Simulation summary

r2SCAN meta-GGA predicts that monoclinic AuCsI4O12 (C2, #5) has a principal EFG component V_zz at the Cs site of -3.98 ×10²¹ V/m², a cesium electric field gradient (EFG) asymmetry parameter of 0.66, a magnitude of the Cs quadrupole coupling constant of 0.330 MHz and a Cs NQR frequency ν_NQR (highest line) of 0.067 MHz.
DFT (PBEsol) gives rhombohedral Cl3CuMg (R-3, #148) an average volume per atom of 21.1 Å³ per atom.